{"formula": "La2Ni2O5", "sg": "C2/c", "xc": "r2SCAN+U", "NN Ni–O separation [Å]": 1.86, "NN La–O separation [Å]": 2.39}
{"formula": "CrTa2O5N", "sg": "Pc, monoclinic", "xc": "r2SCAN+U shifted to the HSE06 gap", "n (λ = 589 nm, E at 19° to a)": 2.40, "n (E ∥ b, λ = 589 nm)": 2.43, "n (λ = 589 nm, E at 46° to c)": 2.55}
{"formula": "HfAu4Zn2", "sg": "R-3m, rhombohedral", "xc": "r²SCAN", "volume per atom [A^3/atom]": 18}
{"formula": "Sr2AuGa4Ge3", "sg": "P-4m2, tetragonal", "xc": "r²SCAN", "mean Bader atomic volume of strontium [Å³]": 19.5, "mean Bader atomic volume of gold [Å³]": 27.2, "mean Bader atomic volume of gallium [Å³]": 19.1, "mean Bader atomic volume of germanium [Å³]": 24.7}
{"formula": "C14H12N2O5", "sg": "P-1, triclinic", "xc": "r2SCAN+rVV10", "hull distance [meV atom⁻¹]": 266, "cohesive energy per atom [eV/atom]": 5.11, "ρ_calc [g/cm³]": 1.56}
{"formula": "Zn2SnS4", "sg": "I-42m, tetragonal", "xc": "HSE", "calculated min. direct gap [eV]": 2.80}
{"formula": "MoAu5", "sg": "Cmmm", "xc": "r²SCAN", "remark": "not the ground state", "calculated E_gap [eV]": 0.0}
{"formula": "platinum disulphide", "sg": "R-3m, rhombohedral", "case": "As(S)", "xc": "r2SCAN+rVV10 with HSE06 band edges", "structural relaxation energy after a defect of charge 0 captures an electron [eV]": 0.07, "free-to-bound emission linewidth at 300 K (electron capture in charge state 0) [eV]": 0.15}
{"formula": "(Ba0.1Ca0.9)2CuO3", "sg": "Immm, orthorhombic", "case": "random solid solution", "xc": "r²SCAN", "mean Ba–O NN distance [Å]": 2.62, "mean Ca–O NN distance [Å]": 2.47}
{"formula": "LaAl(BO3)2", "sg": "R-3", "case": "holes", "xc": "r2SCAN with spin–orbit coupling", "Seebeck coefficient at 600 K and a carrier concentration of 1e+18 cm⁻³ [μV/K]": 852, "Seebeck coefficient at 600 K and a carrier concentration of 1e+19 cm⁻³ [μV/K]": 654, "Seebeck coefficient at 600 K and a carrier concentration of 1e+20 cm⁻³ [μV/K]": 456, "Seebeck coefficient at 600 K and a carrier concentration of 1e+21 cm⁻³ [μV/K]": 257}
{"formula": "TaNb4Cd5", "sg": "Amm2, orthorhombic", "xc": "r²SCAN", "electrical resistivity of a square nanowire 8 nm wide at 300 K (r2SCAN) [μΩ·cm]": 38.3}
{"formula": "AgPd(IO3)3", "sg": "P-1", "xc": "HSE06+D3", "formation enthalpy [eV/atom]": -0.2}
{"formula": "Ca5Ag2Au2", "sg": "Cmce, orthorhombic", "xc": "r²SCAN", "DOS(EF) [per eV per atom]": 0.52}
{"formula": "Ga2PSb", "sg": "I-42d, tetragonal", "xc": "AK13", "calculated E_gap [eV]": 1.4}
{"formula": "cubic struvite analogue CsMgAsO4·6H2O", "xc": "r²SCAN", "remark": "has imaginary modes", "ion-clamped dielectric constant": 2.30, "index of refraction": 1.52, "optical anisotropy Δn": 0.000, "sub-bandgap reflectance": 0.042, "optical polarizability [Å³ per formula unit]": 19.0, "highest polar longitudinal optical phonon frequency [cm⁻¹]": 3288}
{"formula": "LuGa(BO3)2", "sg": "R-3, rhombohedral", "xc": "r2SCAN shifted to the HSE06 gap", "refractive index extrapolated to infinite wavelength": 1.79, "ion-clamped dielectric constant": 3.21, "refractive index n (λ = 589 nm)": 1.81, "long-wavelength Δn": 0.061, "Δn(589 nm)": 0.064, "Abbe number (νd)": 67}
{"formula": "Ga3AlNAs3", "sg": "Cm, monoclinic", "xc": "LDA", "formation enthalpy [eV/atom]": -0.4}
{"formula": "tetragonal zirconium oxide", "case": "O(i)", "xc": "HSE", "(0/+2) CTL above the VBM [eV]": 1.64, "(0/+2) CTL below the CBM [eV]": 4.08, "(-2/0) CTL above the VBM [eV]": 2.48, "(-2/0) CTL below the CBM [eV]": 3.23}
{"formula": "CsCe2Br6", "sg": "P-31m, trigonal", "xc": "r2SCAN+U", "valence-band separation Ev1 − Ev2 within the VBM spin channel [eV]": 0.98}
{"formula": "Cd3BeTe4", "sg": "I-42m, tetragonal", "case": "Be(i)", "xc": "r2SCAN+rVV10 with HSE06 band edges", "remark": "further charges may be stable", "zero-phonon line for hole capture in charge state 0 [eV]": 1.49, "relaxation energy for hole capture in charge state 0 [eV]": 0.54, "vertical emission energy for radiative hole capture by the 0 state [eV]": 0.95, "spectral width of the emission at T = 300 K (h⁺ capture, initial q = 0) [eV]": 0.41}
{"formula": "K2SrTh2Mo6O24", "sg": "P-1, triclinic", "case": "As(Mo)", "xc": "r2SCAN, against HSE06's band edges", "donor ionization energy ΔED from the conduction band edge [eV]": 2.45, "acceptor level above the VBM [eV]": 1.57, "deepest defect transition level, from the nearer of the VBM and CBM [eV]": 1.57}
{"formula": "Pt5AlGe", "sg": "P4/mmm, tetragonal", "xc": "r²SCAN", "mean density of states in a window of roughly ±0.2 eV centred on EF [states/eV per atom]": 0.433}
{"formula": "Mn3GeN", "sg": "I4/mcm, tetragonal", "xc": "r²SCAN", "C11 [GPa]": 184, "C12 [GPa]": 55.2, "C13 [GPa]": 61.4, "C33 [GPa]": 214, "C44 [GPa]": 42.6, "C66 [GPa]": 78.6}
{"formula": "CsAgSe4", "sg": "P212121, orthorhombic", "xc": "r2SCAN+rVV10", "effective mass of electrons along the crystallographic a axis [m0]": 0.46, "electron effective mass me* along the c direction [m0]": 2.7, "electron effective mass along the b axis [m0]": 5.0}